Ag1 Hf1 Mg1 Zr1 in P4mm | r²SCAN | unit cell volume (4 atoms): 83.57 Å³
Ni4 Pt1 in I4/m | MEAM (force field) | unit cell volume: 117.4 Å³ | number of atoms in the cell: 10 | volume per atom: 11.74 Å³
chalcopyrite copper indium selenide | GGA-PBEsol | cell volume V (16 atoms): 385.1 Å³
Cl12 Cs4 Ge1 Hf1 in R-3m | GGA-PBEsol | cell volume (hexagonal axes, 54 atoms): 1631 Å³ | volume per atom: 30.20 Å³
AlB2P3 in P3m1 | r²SCAN | volume of the unit cell (Z = 2): 173.0 Å³
tungsten disulphide in P63/mmc | MACE-MPA-0+D3(BJ) (machine-learned potential) | unit cell volume: 107.6 Å³ | number of formula units Z: 2 | volume per atom: 17.93 Å³
Au1 Bi1 Cd2 Sn1 in P3m1 | r²SCAN+rVV10 | unit cell volume: 130.3 Å³ | number of formula units Z: 1
Al5GaPAs2Sb3 in Cm | SG4 | unit cell volume (Z = 2): 605.3 Å³
Co1 In6 in P4/mmm | HSE06 | unit-cell volume: 161.7 Å³ | number of formula units Z: 1
Sr1 Te3 in P-421m | HSE06 | volume of the conventional unit cell (Z = 2): 265.2 Å³
Cd2 Mg1 Mo1 O6 in R3 | r²SCAN | conventional cell volume (hexagonal axes, Z = 3): 366.9 Å³ | volume per atom: 12.23 Å³
Re3Ir in Pm-3m | PET-OMat-S (machine-learned potential) | cell volume (Z = 1): 59.42 Å³ | volume per atom: 14.85 Å³